Computed values

Q: What does HSE06 hybrid DFT give for HfMnCu2S4 in I-42m (+1% biaxial strain parallel to (010))?
A: The CBM effective mass is 0.59 m_0.

Task: estimate the r2SCAN meta-GGA result for YIrGe in Pnma.
Answer: resistivity × MFP, worst axis 40.4 ×10⁻¹⁶ Ω m²